Calculations on CrMn<sub>3</sub>V<sub>2</sub> in P4/mmm with r2SCAN yield an absorption of a small sphere in water (400 to 700 nm) of 11 μm²/μm³ and an absorption of a small sphere in water (700 to 1350 nm) of 6.2 μm²/μm³.